Simulation summary

Formula	Space group	Case	experimental value	Theory	Result
LaCa	R-3m, rhombohedral	-	-	SOGGA11	density of states within about 0.2 eV of the Fermi energy 1.934 states/eV per atom; mean Fermi speed 2.480 10⁵ m/s; orientationally averaged unscreened plasma frequency 3.484 eV; intraband plasma frequency ωp (E ∥ ab) 3.591 eV; intraband plasma frequency ωp (E ∥ c) 3.259 eV; directionally averaged resistivity–mean free path product 12.18 10⁻¹⁶ Ω m²
pyrite-type RhSe2	Pa-3, cubic	-	RhSe2 (phase not stated): optical gap = 0.6 eV (300 K, direct)	vdW-DF3-opt2	calculated energy gap 0.00 eV
U2N2Po	I4/mmm	-	-	HSE	calculated Eg (one spin channel) 1.92 eV
Zn2SiS4	I-42m	-	-	r2SCAN shifted to the HSE06 gap	long-wavelength index of refraction 2.26; optical dielectric constant 5.12; refractive index at a wavelength of 589 nm 2.34; long-wavelength refractive-index anisotropy 0.017; birefringence at 589 nm 0.014; Abbe coefficient 22
interface of InGaN (In fraction 0.125) with AlGaN (Al fraction 0.6875) grown on GaN(0001)	-	-	-	HSE06 + spin-orbit coupling	conduction band step from In0.125Ga0.875N to Al0.6875Ga0.3125N 1.17 eV; calculated bandgap of In0.125Ga0.875N 2.75 eV; calculated bandgap of Al0.6875Ga0.3125N 4.45 eV
Hf6FeP2	P-62m, hexagonal	-	-	r²SCAN	worst-axis ρ0λ 49.9 ×10⁻¹⁶ Ω m²
Hf3SeS	Cmcm	-	-	GGA-PBEsol	frequency of the lowest Γ-point optical mode (negative values denote imaginary frequencies) 75.61 1/cm
(100)-oriented Cs6GaSb3 surface	P2_1/m, monoclinic	top layer Cs, then Cs and Cs	-	r2SCAN+rVV10	filled surface-state position with respect to the VB maximum 0.14 eV; empty surface state depth below EC 0.41 eV; direction-averaged surface stress (tensile positive) 0.4 N/m
FeZnGa	P-3m1, trigonal	-	-	r²SCAN	ΔEf 0.06 eV/atom
Rb8O3F2	C2/m	-	-	r2SCAN+rVV10	E_hull 70 meV atom⁻¹; cohesive energy (E_coh) 2.91 eV/atom; ρ 3.51 g/cm³
SrMgSn	P4/nmm	-	-	r²SCAN	solar absorptivity of the opaque material 53 %; visible transmittance T_vis at a film thickness of 10 nm 13 %; spectral width of the hyperbolic regime 0.00 eV; average interband dielectric loss factor ε″ over the 800–2500 nm band 3.4
AgAuO2	P2_1/c, monoclinic	conduction electrons	-	HSE06 + spin-orbit coupling	Seebeck coefficient at 900 K and a carrier concentration of 1e+18 cm⁻³ -688 uV/K; Seebeck coefficient at 900 K and a carrier concentration of 1e+19 cm⁻³ -490 uV/K; Seebeck coefficient at 900 K and a carrier concentration of 1e+20 cm⁻³ -293 uV/K; Seebeck coefficient at 900 K and a carrier concentration of 1e+21 cm⁻³ -114 uV/K